1. PtSiSr (P213): r2SCAN + SOC (remark: The undoped crystal's own electrons and holes change the coefficient by 10 μV/K or more up to 10²¹ per cm³ at 300 K, up to 10²¹ at 600 K and up to 10²¹ at 900 K, and the second set's often at heavier doping and lower temperature too. Those values hang on the overlap, and on giving electrons and holes the same relaxation time. HSE06 gives these bands no gap) Seebeck coefficient S (undoped, DOS scattering, 300 K) -1 uV/K, Seebeck coefficient S (undoped, DOS scattering, 600 K) -1 uV/K, Seebeck coefficient S (undoped, DOS scattering, 900 K) 0 uV/K